NiAs-type CuSn | DFT (r2SCAN) | zz component of the Cu electric-field-gradient tensor in its principal axis system -3.32 ×10²¹ V/m² | copper electric field gradient (EFG) asymmetry parameter 0.00 | unsigned quadrupole coupling constant (QCC) of Cu 17.7 MHz | frequency of the uppermost Cu NQR line 8.83 MHz | zz component of the Sn electric-field-gradient tensor in its principal axis system 7.11 ×10²¹ V/m² | tin electric field gradient (EFG) asymmetry parameter 0.00
SrGaSbO (space group P6_3mc, hexagonal) | DFT (r2SCAN) | O c-axis RMS displacement at 298 K 0.097 Å | √⟨u_⊥c²⟩ of O at 298 K 0.108 Å
4H-SiC–Ta0.7Dy0.3O2.2 interface | r2SCAN with hybrid band edges (remark: a learned potential made the glass; 4f levels left out) | hole injection barrier 2.306 eV
LiTbP4O12 (lithium terbium tetraphosphate) (space group C2/c, monoclinic) | DFT (r2SCAN) | bulk modulus K 61 GPa
Ti4CoCu (space group P4/mmm, tetragonal) | PBEsol+DMFT | largest screened d-shell local moment in the paramagnetic phase 0.301 μB | largest instantaneous d-shell magnetic moment 1.675 μB | quasiparticle mass enhancement 1/Z 1.322
In2Al5As7 (space group R3m, rhombohedral) | PET-MAD-S 1.6 (machine-learned potential) | min. optical phonon freq. at Γ (imag. as negative) 30.87 1/cm | lattice thermal conductivity at 300 K, averaged over x, y and z 23.53 W m⁻¹ K⁻¹ | in-plane (⊥ c) lattice thermal conductivity at 300 K 28.59 W m⁻¹ K⁻¹ | κ_L along the c axis at 300 K 13.39 W m⁻¹ K⁻¹ | Tr(κ_L)/3 at 300 K with zero isotopic mass variance 23.55 W m⁻¹ K⁻¹
RhPd2Zn3 (space group P4/mmm) | DFT (r2SCAN) | 4d-projected electron count per Rh site in the occupied bands 8.8 | centroid of the occupied Rh 4d PDOS (E_F = 0) -2.17 eV | 4d-projected electron count per Pd site in the occupied bands 9.6 | centroid of the occupied Pd 4d PDOS (E_F = 0) -3.32 eV | 3d-projected electron count per Zn site in the occupied bands 10 | centroid of the occupied Zn 3d PDOS (E_F = 0) -7.28 eV
Ti4CdSb (space group P-6m2, hexagonal) | SevenNet-l3i5 (machine-learned potential) | min. optical phonon freq. at Γ (imag. as negative) 32.08 1/cm
NaBaNb2O6 (space group P4/mmm, tetragonal) | G0W0 from r2SCAN | G0W0/r2SCAN relative band narrowing at E_F 8 % | width of the occupied bands in r²SCAN-based single-shot GW 0.63 eV | G_0W_0(r²SCAN) QP spectral weight Z at the Fermi energy 0.636
Fm-3m NdSe(100)/I-42d AgAlSe2(101) | r2SCAN+rVV10 with HSE06 band edges (remark: this method failed a lab check: a barrier's change between two metals on one substrate; 4f levels left out) | n-SBH 0.58 eV | p-SBH 1.73 eV
Ag5Al6 (space group Cm, monoclinic) | DFT (r2SCAN) | formation energy 0.01 eV/atom
NaNdTe2 (space group R-3m) | r2SCAN+rVV10 | electron band mass 0.44 m_e